Within r2SCAN meta-GGA, Ca2NH [Fd-3m] is found to have a volume of the conventional unit cell of 1018 Å³ and a number of formula units Z of 16.